First-principles data

Calculations on monoclinic ScCeCl5 in P21/m with r2SCAN+U shifted to the HSE06 gap yield a RI (long-wavelength limit) of 2.56, an electronic contribution to the dielectric constant of 6.58, an index of refraction n for 589 nm light of 1.42, a long-wavelength Δn of 1.026, a birefringence Δn at 589 nm of 1.752 and an energy at which direct absorption first reaches 1 per micrometre of 1.02 eV.
With r2SCAN shifted to the HSE06 gap, we obtain for monoclinic ScAg2O4 in C2/c a RI (long-wavelength limit) of 3.12, an electronic contribution to the dielectric constant of 9.72, an index of refraction n for 589 nm light of 2.10, a long-wavelength Δn of 0.261, a birefringence Δn at 589 nm of 1.965 and an energy at which direct absorption first reaches 1 per micrometre of 1.56 eV.
With r2SCAN shifted to the HSE06 gap, we obtain for RbSO2F in P21/m a RI (long-wavelength limit) of 1.54, an electronic contribution to the dielectric constant of 2.36, an index of refraction n for 589 nm light of 1.55, a long-wavelength Δn of 0.118, a birefringence Δn at 589 nm of 0.125 and a V-number of 52.
Calculations on rhombohedral Gd2NaF7 in R-3m with r2SCAN shifted to the HSE06 gap yield a RI (long-wavelength limit) of 1.46, an electronic contribution to the dielectric constant of 2.14, an index of refraction n for 589 nm light of 1.47, a long-wavelength Δn of 0.029, a birefringence Δn at 589 nm of 0.030 and a V-number of 110.